{"formula": "Ti8Nb", "sg": "P6/mmm", "case": "element: Nb", "xc": "DFT-PBEsol", "field gradient Vzz at Nb [10²¹ V/m²]": 0.13, "asymmetry η of the gradient at Nb": 0.00, "quadrupole coupling of ⁹³Nb [MHz]": 0.99, "frequency of ⁹³Nb's highest NQR line [MHz]": 0.17}